formula & symmetry & system & theory & result \\
\hline
rhombohedral NaS$_4$Sn$_2$ & R$\bar{3}$m & - & DFT (r2SCAN) & theoretical density 4.00 g/cm3; formation energy with respect to competing phases 71 meV atom⁻¹; cohesive energy per atom 3.43 eV/atom; DOS at the Fermi level 0.33 per eV per atom \\
monoclinic K$_4$Te$_3$Zn & P2$_1$/m & no spin & DFT (r2SCAN) & theoretical density 3.08 g/cm3; cohesive energy per atom 2.56 eV/atom \\
hexagonal Au$_2$BaPd$_3$ & P6/mmm & - & DFT (r2SCAN) & theoretical density 11.37 g/cm3; formation energy with respect to competing phases -10 meV atom⁻¹; DOS at the Fermi level 0.48 per eV per atom \\
tetragonal C$_2$Ta$_2$W & I4/mmm & - & DFT (PBEsol) & theoretical density 15.54 g/cm3; formation energy with respect to competing phases 121 meV atom⁻¹; DOS at the Fermi level 0.30 per eV per atom \\